When Rb2CuVS4 (space group Fddd) is calculated with r2SCAN+rVV10 (remark: without LO-TO splitting), the highest zone-center phonon frequency is 488 cm-1.

When LiMn3S4F2 (space group P-3m1) is calculated with LDA, the density of states within about 0.2 eV of the Fermi level is 0.397 states/eV per atom, the spin polarisation near the Fermi level is 65.00 % and the largest spin moment on one atom is 4.205 μB.